Within r2SCAN+SOC, tetragonal BaBiSe2F (P4/nmm, #129) (remark: The undoped crystal's own electrons and holes change the coefficient by 10 μV/K or more up to 10¹⁹ per cm³ at 600 K and up to 10²⁰ at 900 K, and the second set's often at heavier doping and lower temperature too. Those values, of which some even have their sign reversed, hang on the gap, and on giving electrons and holes the same relaxation time. r2SCAN usually makes a gap too narrow. HSE06 gives these bands a gap of 0.54 eV) is found to have a σ/τ (undoped, 300 K) of 0.0039 ×10¹⁸ per Ω m s, a σ/τ (undoped, 600 K) of 0.45 ×10¹⁸ per Ω m s and a σ/τ (undoped, 900 K) of 2.7 ×10¹⁸ per Ω m s. tetragonal sodium aluminum silicide (NaAlSi) (P4/nmm, #129) was studied in r2SCAN+SOC (remark: The undoped crystal's own electrons and holes change the coefficient by 10 μV/K or more up to 10²¹ per cm³ at 300 K, up to 10²¹ at 600 K and up to 10²¹ at 900 K, and the second set's often at heavier doping and lower temperature too. Those values hang on the overlap, and on giving electrons and holes the same relaxation time. r2SCAN can close a real gap. HSE06 gives these bands no gap), where its σ/τ (undoped, 300 K) equals 52 ×10¹⁸ per Ω m s, its σ/τ (undoped, 600 K) equals 56 ×10¹⁸ per Ω m s and its σ/τ (undoped, 900 K) equals 61 ×10¹⁸ per Ω m s. Within r2SCAN+SOC, rhombohedral Sb2Te2S (R-3m, #166) (remark: The undoped crystal's own electrons and holes change the coefficient by 10 μV/K or more up to 10¹⁸ per cm³ at 300 K, up to 10¹⁹ at 600 K and up to 10¹⁹ at 900 K, and the second set's often at heavier doping and lower temperature too. Those values hang on the gap, and on giving electrons and holes the same relaxation time. r2SCAN usually makes a gap too narrow. HSE06 gives these bands a gap of 0.15 eV) is found to have a σ/τ (undoped, 600 K) of 0.49 ×10¹⁸ per Ω m s and a σ/τ (undoped, 900 K) of 1.5 ×10¹⁸ per Ω m s. triclinic ordered GeSe0.25S0.75 (P-1, #2) was studied in r2SCAN+SOC (remark: The undoped crystal's own electrons and holes change the coefficient by 10 μV/K or more up to 10¹⁸ per cm³ at 900 K, and the second set's often at heavier doping and lower temperature too. Those values hang on the gap, and on giving electrons and holes the same relaxation time. r2SCAN usually makes a gap too narrow. HSE06 gives these bands a gap of 1.60 eV), where its σ/τ (undoped, 600 K) equals 5e-05 ×10¹⁸ per Ω m s and its σ/τ (undoped, 900 K) equals 0.0060 ×10¹⁸ per Ω m s.